Calculated properties

| Formula | Space group | Functional | Result |
|---|---|---|---|
| monoclinic ZrO2 | P21/c | r²SCAN+rVV10 | magnetic moment 0.00 μB per formula unit |
| Zr2O3Te | P4/nmm | r²SCAN+rVV10 | net magnetic moment 0.00 μB/formula unit |
| Ba2ThS4 | I-42d | DFT-r2SCAN | total magnetic moment per formula unit 0.00 μB |
| L12 Ni$_{3}$Fe | - | optB86b-vdW | total spin moment 4.67 μB/formula unit |